Simulation summary

| Crystal | Space group | Theory | Result |
|---|---|---|---|
| La6YI | P-6m2 | r2SCAN+rVV10 | total spin moment 1.56 μB per formula unit |
| Ta$_3$N$_3$SeS$_2$ | C2/m | B3LYP | net moment per formula unit 0.00 μB |
| Ta$_7$La$_7$CaSeO$_{32}$ | P1 | r2SCANh | net magnetic moment 0.00 μB per formula unit |
| Pt$_3$Na$_2$P | R$\bar{3}$m | DFT-r2SCAN | magnetic moment 0.00 μB/formula unit |